Simulation summary

We ran r²SCAN on the (10$\bar{1}$1) surface plane of ZrNb$_7$ (space group No. 166) and found that its surface energy per unit area is 2.00 J m-2.

When molysite (FeCl$_3$) is calculated with HSE06 (remark: not the ground state), the total magnetic moment per atom is 1.25 μB/atom.

We ran MACE-MPA-0 (machine-learned potential) on Sr$_2$GaO$_3$H (space group No. 107) and found that its isotropic shear modulus μ (Hill approximation) is 47.03 GPa, its Hill-averaged Young's modulus is 118.6 GPa, its elastic stiffness c11 is 147.5 GPa, its elastic stiffness c12 is 65.47 GPa, its elastic stiffness c13 is 53.27 GPa and its elastic stiffness c33 is 113.3 GPa.

When CoNi$_2$ (space group No. 71) is calculated with r2SCAN+SOC, the spin magnetisation is 1.18 T.

When Fe13Si3 (space group Amm2) is calculated with r²SCAN (remark: metallic, and in good metals electrons carry most of the heat), the bulk/shear modulus ratio is 2.49, the longitudinal sound velocity is 6.08 km/s, the transverse sound velocity is 3.11 km/s, the mean acoustic wave velocity is 3.48 km/s, the Debye temperature θ$_D$ is 458 K and the κ$_{ph}$,min is 1.3 W/m-K.

When HgAl2Po4 (space group I-4) is calculated with r2SCAN+rVV10, the atomic volume is 34.9 Å³ per atom.

When KV$_2$TeO$_8$ (space group No. 12) is calculated with r²SCAN, the mean Bader effective charge Q$_B$ of K is 0.90 e, the mean Bader effective charge Q$_B$ of V is 2.24 e, the mean Bader effective charge Q$_B$ of Te is 3.14 e and the mean Bader effective charge Q$_B$ of O is -1.07 e.

When neutral V$_{\mathrm{Ti}}$ in TiTaN$_2$ (space group No. 123) (Ti-rich) is calculated with r²SCAN (remark: Another defect let the crystal relax to a form that is 3 meV per atom lower, so the crystal may be unstable, though in a metal so small a gain may come from the sampling of k-points), the ΔE$_f$ without atomic relaxation is 1.98 eV and the ΔM$_{net}$ is 0.0 Bohr magnetons.

We ran HSE06 on CsBaNpO$_4$ (space group No. 107) and found that its computed bandgap is 2.78 eV.

We ran r²SCAN on SrCo4Sb12 (space group Im-3) and found that its density of states at the Fermi level with spin-orbit coupling is 0.34 per eV per atom.

We ran r²SCAN on V$_4$Rh$_4$Pd$_5$ (space group No. 87) and found that its μ_V is 0.95 Bohr magnetons and its μ_Rh is -0.21 Bohr magnetons.

When the (110) surface plane of V$_4$MoPt$_5$ (space group No. 123) (5.7 Å film) is calculated with vdW-DF-C09, the D(E) averaged from about 0.2 eV below to about 0.2 eV above E$_F$ is 1.150 states/eV per atom.

When Ta5Nb3N6 (space group C2/m) is calculated with r²SCAN, the Debye temperature Θ$_D$ from the average sound velocity is 528.3 K.

When SrBeF$_4$ (space group No. 14) is calculated with r²SCAN, the energy offset between the first and second valence bands is 0.00 eV.

When C15H10Cl2O (space group P-1) is calculated with r2SCAN+rVV10, the EFG V$_{zz}$ (O) is -17.4 ×10²¹ V/m², the η of the EFG at O is 0.15, the magnitude of C$_Q$(O) is 10.7 MHz and the highest NQR transition frequency for O is 3.21 MHz.

When BaCu$_4$Te$_3$ (space group No. 63) is calculated with r²SCAN, the mass per unit volume is 6.79 g/cm3.